Computed values

crystal, symmetry, method, remark, calculated band gap [eV]
Bi2Al3P3S3, Pmm2, HSE06 hybrid DFT, -, 0.34
cubic ordered Mg0.25Hg0.75Te, P-43m, SCAN+rVV10, doubtful: the gap is so narrow that the bands may be crossed or inverted, 0.03
tetragonal Rb2FrSbTe4, I-42m, DSH, -, 2.14
orthorhombic ordered Hf0.75Ti0.25N, Cmmm, DFT (PBEsol), -, 0.00